According to r2SCAN+D3(BJ)-ATM, Ga$_3$InP$_4$ (Pm) (external pressure of 3 GPa) has a theoretical energy band gap of 1.53 eV. According to DFT-LDA, CdZnN$_4$F$_4$ (C2/m) has a m$_e$* of 0.81 m_e. According to HSEsol, a 2D form of InSbSSe$_2$ (P3m1) (1L) has a theoretical minimum direct band gap of 1.724 eV and a hole eff. mass (directional harmonic avg.) of 0.376 m_e. At the r2SCAN meta-GGA level, Mo$_5$TaHgY$_9$O$_{32}$ (P2) (temperature: 300) shows a phonon thermal conductivity along the c axis at 300 K from r2SCAN Boltzmann transport calculations of 1.71 W/m·K. According to GGA-PBEsol, scandium incorporated on the calcium sublattice (site 1 of 2) in two-layer pseudowollastonite (CaSiO$_3$) (1/6 substitution) (remark: doubtful: the moment doesn't fit the electron count, so bands are partly filled on this k-mesh) has a net magnetic moment of the simulation cell (spin only) of 0.882 μB and a max. atomic spin moment m$_s$ of 0.436 μB. According to r2SCAN + spin-orbit coupling, valence-band holes in K$_2$Mg(H$_2$P$_2$O$_7$)$_2$·2H$_2$O (P$\bar{1}$) (remark: The holes are so heavy that they may hop rather than move in bands, which the calculation assumes) has a peak thermoelectric power factor per relaxation time at 300 K of 3.0 ×10¹⁰ W/(m K² s), a peak thermoelectric power factor per relaxation time at 600 K of 2.5 ×10¹⁰ W/(m K² s) and a peak thermoelectric power factor per relaxation time at 900 K of 2.3 ×10¹⁰ W/(m K² s). At the r2SCAN+rVV10 level, MnAgSrTe$_3$ (P2$_1$/m) shows a principal component of the electric field gradient at the manganese site of -1.03 ×10²¹ V/m², an EFG asymmetry (Mn) of 0.98, a modulus of the manganese nuclear quadrupole coupling e²Qq/h of 8.20 MHz and a highest ν$_{NQR}$(Mn) of 2.18 MHz. At the r2SCAN meta-GGA level, AlMn$_3$ (Fm$\bar{3}$m) (remark: not the ground state; doubtful) shows a magnetization M of 1.56 μB/atom. According to r2SCAN meta-GGA, LaGa2 on O-terminated diamond(110) has a specific interfacial energy of -1.30 J m-2. According to r2SCAN meta-GGA, Zn$_2$PdMg$_5$ (I4/mcm) has a g(E$_F$) of 0.35 per eV per atom. According to r2SCAN meta-GGA, a Hf$_2$MgO$_5$(010) slab (Cmcm) (thickness t = 10.3 Å) has a VBM depth below vacuum of 7.40 eV. According to r2SCAN+U+rVV10, CrYCsCl$_6$ (C2) has a principal component of the electric field gradient at the chromium site of -6.77 ×10²¹ V/m², an EFG asymmetry (Cr) of 0.00, a modulus of the chromium nuclear quadrupole coupling e²Qq/h of 24.6 MHz and a highest ν$_{NQR}$(Cr) of 12.3 MHz. According to r2SCAN meta-GGA, WTi (Pbcm) has an average Bader volume of Ti of 12.1 Å^3 and an average Bader volume of W of 20.3 Å^3. At the r2SCAN+rVV10 with HSE06 band edges level, a Rh$_2$P(111)/trigonal La$_2$O$_3$(0001) Schottky contact (remark: this method failed a lab check: a barrier's change between two metals on one substrate) shows an n-type SBH of 2.26 eV and a p-type SBH of 3.01 eV. At the r2SCAN with HSE06 band edges level, a hydrogen interstitial in Bi$_6$HfO$_{16}$P$_2$ (C2) (optimal growth conditions for forming the defect) shows a formation energy for E$_F$ in the middle of the band gap of 0.42 eV. At the r2SCAN meta-GGA level, Cu4Ge (Imma) shows an average Bader volume of Cu of 11.6 Å^3 and an average Bader volume of Ge of 15.1 Å^3. At the r2SCAN meta-GGA level, PbCsSb (C2/m) shows a shear modulus of 6 GPa and an E of 15 GPa. According to r2SCAN+rVV10, La$_6$Ge$_2$Se$_3$S (C2/m) has an average Bader volume of La of 23.5 Å^3, an average Bader volume of Ge of 35.5 Å^3, an average Bader volume of Se of 34.0 Å^3 and an average Bader volume of S of 30.1 Å^3. According to r2SCAN+U+rVV10, Tl$_2$MnF$_5$·H$_2$O (Cmcm) has a B/G ratio of 2.48, a longitudinal acoustic velocity of 2.93 km/s, a shear-wave speed c$_s$ of 1.50 km/s, a mean sound speed of 1.68 km/s, a T$_{Debye}$ of 209 K and a theoretical minimum κ$_L$ of 0.57 W/m·K. At the PBEsol+SOC level, Ga$_5$CoU (P4/mmm) shows a DOS within ~0.2 eV of E$_F$ of 0.834 states/eV per atom. At the r2SCAN + spin-orbit coupling level, Sc$_2$S$_3$ (Fddd) shows a relaxation-time-normalized electrical conductivity of the undoped crystal parallel to the a axis at 900 K of 0.0027 ×10¹⁸ per Ω m s, an undoped electrical conductivity over relaxation time along the b axis at 900 K of 0.0028 ×10¹⁸ per Ω m s and an intrinsic c-axis conductivity per unit relaxation time (σ$_c$/τ) at T = 900 K of 0.0022 ×10¹⁸ per Ω m s. According to r2SCAN+rVV10, KSc3Te5 (C2/m) has an occupation n_3p per K atom of 6.0, an occupied K 3p band center relative to the valence band maximum of -14.61 eV, an occupation n_3d per Sc atom of 1.7, an occupation n_5s per Te atom of 1.8, an occupied Te 5s band center relative to the valence band maximum of -10.76 eV and an occupation n_5p per Te atom of 4.7. According to r2SCAN meta-GGA, Zn3SeS2 (Cc) has an upper limit of the phonon spectrum of 337 1/cm, a maximum longitudinal phonon frequency at the Gamma point of 337 1/cm, a mean vibrational frequency of 193 1/cm, a Debye temperature from the mean phonon frequency of 371 K, a maximum phonon gap of 47 1/cm and a zero-point energy (ZPE) of 36.0 meV/atom. According to r2SCAN meta-GGA, Ti3Au2Al (P4/mmm) has an aluminum site moment of -0.04 μB. According to HSE06 hybrid DFT, C22H28CuN2O10 (P-1) has a theoretical smallest direct band-gap energy E$_g$,dir of 3.95 eV. At the GGA-PBEsol level, Al$_{12}$Zn$_2$CdNi$_3$ (P4/mmm) shows a bulk modulus K of 92 GPa. At the r2SCAN+U level, Ti$_3$O$_5$F (P$\bar{1}$) shows a Curie temperature T$_C$ of 5.4 K, a mean-field estimate of the ordering temperature of 12 K, an asymptotic Curie temperature of 12 K, a magnon bandwidth of 13 meV, a spin wave stiffness D of 10 meV Å² and an exchange stiffness of 0.04 pJ/m. At the DFT-LDA level, Ti2CoCu (P4/mmm) shows a DOS within ~0.2 eV of E$_F$ of 1.402 states/eV per atom, a mean Fermi velocity ⟨v$_F$⟩ of 2.400 10⁵ m/s and a max. atomic spin moment m$_s$ of 0.001 μB. According to PET-OMat-S (machine-learned potential), Cu$_2$FeSr$_3$O$_6$ (C2/m) (with the lattice vectors of Ca$_3$FeCu$_2$O$_6$) has a wavenumber of the lowest-lying optical phonon at the Brillouin zone centre (negative if imaginary) of 115.7 1/cm. According to r2SCAN with HSE06 band edges, interstitial Zn in ZnV2O6 (Pbcn) has a zero-phonon line for hole capture in charge state +1 of 2.81 eV, a lattice reorganization energy λ (h⁺ capture, initial q = +1) of 0.45 eV, an avg. phonon energy (h⁺ capture at q = +1) of 76 meV, a S (Huang–Rhys, lower bound) for h⁺ capture at q = +1 of 5.9, a classical NMP hole-capture barrier (initial charge state +1) of 3.10 eV and a free-to-bound emission peak (radiative hole capture, initial q = +1) of 2.36 eV. At the r2SCAN with HSE06 band edges level, europium incorporated on the strontium sublattice in Sr$_2$Sc$_2$B$_4$O$_{11}$ (P$\bar{1}$) (optimal growth conditions for forming the defect) shows a formation energy E$_f$ of the defect with charge +1 for a Fermi level at the top of the valence band of -2.88 eV and a formation energy E$_f$ of the defect with charge 0 for a Fermi level at the top of the valence band of 0.01 eV. At the r2SCAN+U and HSE06 level, Fe$_3$MnTe$_4$ (Cm) shows a piezoelectric stress coefficient e$_{33}$ maximized over crystal orientation of 0.12 C/m2, a max. longitudinal piezo coefficient d of 3.6 pC/N, a max. piezo charge constant d (shear mode) of 5.7 pC/N, a magnitude of the piezoelectric charge constant under hydrostatic pressure of 1.0 pC/N, an effective g$_{33}$ along the optimum direction of 44.9 mV m/N and a max. coupling kt² of 0.4 %.